Computed values

Q: What does r²SCAN give for the 155Gd Mössbauer spectrum of Ra2GdPaO6 [Fm-3m]?
A: The Gd IS (vs. SmPd3 source) is 0.44 mm/s and the quadrupolar coupling constant at the Gd nucleus is 0.00 mm/s.

Task: estimate the r²SCAN result for the 155Gd Mössbauer resonance in GdNi(SO4)(OH)3 [Pnma].
Answer: Gd IS (vs. SmPd3 source) 0.60 mm/s, quadrupolar coupling constant at the Gd nucleus -12.93 mm/s, Vzz(Gd) -29.4 ×10²¹ V/m² and electric field gradient asymmetry η at the gadolinium nucleus 0.09

Task: estimate the r²SCAN result for the 155Gd Mössbauer resonance in Ba4GdMn3O12 [R-3m].
Answer: Gd IS (vs. SmPd3 source) 0.36 mm/s, quadrupolar coupling constant at the Gd nucleus -0.47 mm/s, Vzz(Gd) -1.06 ×10²¹ V/m² and electric field gradient asymmetry η at the gadolinium nucleus 0.00